DFT results

Formula & Symmetry & Method & Remark & net magnetic moment μ [μB per atom] \\
\hline
AsInTeZn & R3m, No. 160 & r2SCAN+rVV10 & - & 0.00 \\
AlBa$_{2}$H$_{7}$ & C2/c, No. 15 & r2SCAN+rVV10 & - & 0.00 \\
AgCd$_{3}$Pd$_{2}$Ra$_{3}$ & P$\bar{6}$2m, No. 189 & DFT (r2SCAN) & - & 0.00 \\
Ga$_{3}$Re$_{2}$Sc$_{3}$ & P6$_{3}$/mcm, No. 193 & DFT-PBE & - & 0.00 \\
Cd$_{2}$MgO$_{6}$W & R3, No. 146 & HSEsol & - & 0.00 \\
Ba2WO5 & Pnma & DFT (r2SCAN) & - & 0.00 \\
ordered Rb$_{0.5}$K$_{0.5}$Se & P$\bar{6}$2m, No. 189 & r2SCAN+rVV10 & - & 0.00 \\
H$_{3}$I$_{3}$OPb & R$\bar{3}$, No. 148 & DFT (r2SCAN) & - & 0.00 \\
BiCd$_{2}$O$_{6}$P & Pna2$_{1}$, No. 33 & DFT (r2SCAN) & - & 0.00 \\
CsF$_{6}$GaMn & Imma, No. 74 & r2SCAN+U & - & 0.00 \\
Fe7O10 & Cm & r2SCAN+U & - & 0.00 \\
Cs2InAlF6 & Fm-3m & DFT (r2SCAN) & - & 0.00 \\
LiPt$_{3}$Sr$_{2}$ & R$\bar{3}$m, No. 166 & rev-vdW-DF2 & - & 0.00 \\
CdCeNi$_{4}$ & F$\bar{4}$3m, No. 216 & DFT (r2SCAN) & the magnetic order is undecided & 0.01 \\
NaTl2NbTe4 & I-42m, #121 & r2SCAN+rVV10 & - & 0.00 \\
BBeTa & P$\bar{6}$m2, No. 187 & DFT (r2SCAN) & - & 0.00 \\
U2ScB6C3 & P6/mmm & DFT (r2SCAN) & - & 0.00 \\
AlCoO$_{3}$ & R3c, No. 161 & DFT (r2SCAN) & - & 0.00 \\
BFO$_{3}$Pb$_{2}$ & Cm, No. 8 & DFT (r2SCAN) & - & 0.00 \\
KSbF4 & P4/nmm & r2SCAN+rVV10 & - & 0.00 \\
Pb2O(SO4) & C2/m & r2SCAN+rVV10 & - & 0.00 \\
F$_{4}$KTc & P2$_{1}$/c, No. 14 & r2SCAN+rVV10 & - & 0.00 \\
F$_{4}$H$_{3}$NO & R3, No. 146 & r2SCAN+rVV10 & - & 0.00 \\
Ni$_{3}$Sn$_{2}$Y & P$\bar{6}$2m, No. 189 & DFT (r2SCAN) & - & 0.00 \\
BaNiS$_{2}$ & Cmcm, No. 63 & r2SCAN+rVV10 & - & 0.00 \\
KPo$_{2}$Yb & P$\bar{3}$m1, No. 164 & r2SCAN+rVV10 & - & 0.00 \\
Ba$_{2}$CrF$_{6}$ & I4/mmm, No. 139 & r2SCAN+U & the magnetic order is undecided & 0.44 \\
Ti2Mn3Pt5Sb5 & Imm2 & DFT (r2SCAN) & - & 0.93 \\
AgAuSe & Fmmm, No. 69 & hybrid DFT (HSE06) & - & 0.00 \\
O$_{3}$Rb$_{4}$Zn & P6$_{3}$/mmc, No. 194 & DFT (r2SCAN) & - & 0.00 \\
Cu$_{2}$Li & P$\bar{3}$m1, No. 164 & optB86b-vdW & - & 0.00 \\
CuFe4CrO8 & C2/m & r2SCAN+U & - & 0.21 \\